DFT results

triclinic Au₃IrOF₄ in P1 by r2SCAN -> conventional cell volume (Z = 3) 398.8 Å³
HfZrO4 in Pmn21 by TM -> conventional cell volume 119.5 Å³, number of atoms in the cell 12
tetragonal YPdZnGa₂ in I4̄m2 by LDA -> conventional cell volume 171.7 Å³, number of formula units Z 2, volume per atom 17.17 Å³
monoclinic CaMgTl₂I₆ in Pm by vdW-DF3-opt1 -> conventional cell volume 380.6 Å³, number of formula units Z 1
hexagonal InP in P6̄m2 by LDA -> conventional cell volume 40.97 Å³, number of formula units Z 1
vacancy-ordered double perovskite Rb₂PtCl₆ in Fm3̄m by PBEsol -> conventional cell volume (Z = 4) 967.4 Å³
orthorhombic HfVCSi in Pmn2₁ by PET-MAD-S 1.6 (machine-learned potential) -> conventional cell volume (Z = 2) 109.1 Å³
chalcopyrite AgAlSe₂ by PBEsol -> conventional cell volume 383.5 Å³, number of atoms in the cell 16, volume per atom 23.97 Å³